Simulation summary

orthorhombic W5ReSi12 (space group Cmmm, orthorhombic); r2SCAN; cell volume (36 atoms): 480.2 Å³; volume per atom: 13.34 Å³
NaCuSi (space group P63/mmc); PBEsol; unit cell volume (6 atoms): 117.3 Å³
rock-salt HgS (space group Fm-3m); SevenNet-l3i5 (machine-learned potential); unit cell volume (Z = 4): 173.8 Å³
trigonal InY3Al2N6 (space group P3m1, trigonal); LDA; cell volume (Z = 1): 176.0 Å³